Within r²SCAN, Pd5AuBi4 (Immm) is found to have a cell volume of 426.6 Å³ and a number of formula units Z of 2.
Ba2SnTiO6 (Fm-3m) was studied in rigid-ion Morse (force field), where its cell volume (40 atoms) equals 536.0 Å³ and its volume per atom equals 13.40 Å³.